DFT results

PdAgAu2 (space group No. 123)
functional: r²SCAN
convex hull distance ΔE_hull: 15 meV atom⁻¹
crystal binding energy relative to isolated atoms: 3.56 eV/atom
DOS at E_F: 0.36 per eV per atom
γ_band: 3.40 mJ/(mol K²)
theoretical density: 15.09 g/cm^3
spin-orbit-corrected formation energy per atom: -0.110 eV/atom

Zr6Co16Al7 (space group No. 225)
functional: r²SCAN
convex hull distance ΔE_hull: 93 meV atom⁻¹
crystal binding energy relative to isolated atoms: 5.02 eV/atom
DOS at E_F: 0.69 per eV per atom
γ_band: 47.3 mJ/(mol K²)
theoretical density: 7.00 g/cm^3

Rh2Se (space group Cmcm)
functional: r2SCAN+rVV10
convex hull distance ΔE_hull: 73 meV atom⁻¹
crystal binding energy relative to isolated atoms: 5.00 eV/atom
DOS at E_F: 0.47 per eV per atom
γ_band: 3.36 mJ/(mol K²)
theoretical density: 8.74 g/cm^3

Y2TiTaSi2 (space group No. 115)
functional: r²SCAN
convex hull distance ΔE_hull: 19 meV atom⁻¹
crystal binding energy relative to isolated atoms: 5.73 eV/atom
DOS at E_F: 0.55 per eV per atom
γ_band: 7.74 mJ/(mol K²)
theoretical density: 6.21 g/cm^3
spin-orbit-corrected formation energy per atom: -0.691 eV/atom

CsAgMnTe3 (space group P21/m)
functional: r2SCAN+rVV10
convex hull distance ΔE_hull: 92 meV atom⁻¹
crystal binding energy relative to isolated atoms: 3.06 eV/atom
DOS at E_F: 0.39 per eV per atom
γ_band: 5.52 mJ/(mol K²)
theoretical density: 5.94 g/cm^3
spin-orbit-corrected formation energy per atom: -0.568 eV/atom

bcc Al
functional: r²SCAN
convex hull distance ΔE_hull: 114 meV atom⁻¹
crystal binding energy relative to isolated atoms: 3.48 eV/atom
DOS at E_F: 0.39 per eV per atom
γ_band: 0.91 mJ/(mol K²)
theoretical density: 2.76 g/cm^3
experiment: Al (Fm-3m): cohesive energy 3.39 eV per atom (0 K); Al (face-centered cubic, Fm-3m): Sommerfeld coefficient 1.35 mJ/(mol K²); Al (phase not stated): density 2.7 g/cm³ (293 K, cubic)

ZrTiZnN (space group No. 63)
functional: r²SCAN
convex hull distance ΔE_hull: 0.0 meV atom⁻¹
crystal binding energy relative to isolated atoms: 5.37 eV/atom
DOS at E_F: 0.50 per eV per atom
γ_band: 4.76 mJ/(mol K²)
theoretical density: 6.51 g/cm^3

ScCu2Zn10 (space group Fmmm)
functional: r²SCAN
convex hull distance ΔE_hull: 8 meV atom⁻¹
crystal binding energy relative to isolated atoms: 2.23 eV/atom
DOS at E_F: 0.35 per eV per atom
γ_band: 10.7 mJ/(mol K²)
theoretical density: 7.41 g/cm^3

Pd3Sb (space group No. 139)
functional: r²SCAN
convex hull distance ΔE_hull: 46 meV atom⁻¹
crystal binding energy relative to isolated atoms: 4.09 eV/atom
DOS at E_F: 0.26 per eV per atom
γ_band: 2.40 mJ/(mol K²)
theoretical density: 11.26 g/cm^3
spin-orbit-corrected formation energy per atom: -0.373 eV/atom

Pd2CuBi (space group No. 123)
functional: r²SCAN
convex hull distance ΔE_hull: 135 meV atom⁻¹
crystal binding energy relative to isolated atoms: 3.68 eV/atom
DOS at E_F: 0.33 per eV per atom
γ_band: 3.08 mJ/(mol K²)
theoretical density: 11.83 g/cm^3
spin-orbit-corrected formation energy per atom: -0.037 eV/atom

Ba2BiGeS5 (space group Cmc21)
functional: r2SCAN+rVV10
convex hull distance ΔE_hull: 44 meV atom⁻¹
crystal binding energy relative to isolated atoms: 4.33 eV/atom
DOS at E_F: 0.04 per eV per atom
γ_band: 0.81 mJ/(mol K²)
theoretical density: 4.93 g/cm^3
spin-orbit-corrected formation energy per atom: -1.357 eV/atom

Cu2AsF6 (space group No. 15)
functional: r2SCAN+rVV10
convex hull distance ΔE_hull: 137 meV atom⁻¹
crystal binding energy relative to isolated atoms: 3.66 eV/atom
DOS at E_F: 0.23 per eV per atom
γ_band: 4.95 mJ/(mol K²)
theoretical density: 4.40 g/cm^3